DFT results

Q: What does r2SCAN meta-GGA give for Mo4 Ta5 in P-3m1?
A: The modulus of rigidity (G) is 66.3 GPa, the Young's modulus E is 182 GPa, the Poisson's ratio ν is 0.37, the ρ is 14.2 g/cm3, the hydrostatic bulk modulus is 233 GPa and the universal anisotropy index (5G_V/G_R + K_V/K_R − 6) is 1.1.

Q: What does r2SCAN+rVV10 give for Be1 Sb2 Sn1 in I-42d?
A: The modulus of rigidity (G) is 34.7 GPa, the Young's modulus E is 85.6 GPa, the Poisson's ratio ν is 0.23, the ρ is 5.54 g/cm3, the hydrostatic bulk modulus is 53.8 GPa and the universal anisotropy index (5G_V/G_R + K_V/K_R − 6) is 0.37.

Q: What does r2SCAN meta-GGA give for N2 Sr3 in R-3c?
A: The modulus of rigidity (G) is 27 GPa and the Young's modulus E is 70 GPa.

Task: estimate the r2SCAN meta-GGA result for Be1 N1 O1 Sc1 in Pca21.
Answer: modulus of rigidity (G) 123 GPa and Young's modulus E 304 GPa

Task: estimate the r2SCAN meta-GGA result for CaSn2O3 in Pnma.
Answer: modulus of rigidity (G) 25 GPa and Young's modulus E 62 GPa

Q: What does r2SCAN meta-GGA give for Ca2PdZn2 in Immm?
A: The modulus of rigidity (G) is 22 GPa and the Young's modulus E is 58 GPa.

Task: estimate the r2SCAN+rVV10 result for orthorhombic TeF6.
Answer: modulus of rigidity (G) 9.3 GPa, Young's modulus E 22.7 GPa, Poisson's ratio ν 0.23, ρ 4.17 g/cm3, hydrostatic bulk modulus 13.8 GPa and universal anisotropy index (5G_V/G_R + K_V/K_R − 6) 0.24
As measured, TeF6 (phase not stated) has a density of 4.006 g/cm³ (82 K, solidified gas).

Q: What does r2SCAN meta-GGA give for Au1 Ca1 Mg4 in Pmma?
A: The modulus of rigidity (G) is 23.2 GPa, the Young's modulus E is 58.9 GPa, the Poisson's ratio ν is 0.27, the ρ is 3.84 g/cm3, the hydrostatic bulk modulus is 42.6 GPa and the universal anisotropy index (5G_V/G_R + K_V/K_R − 6) is 1.4.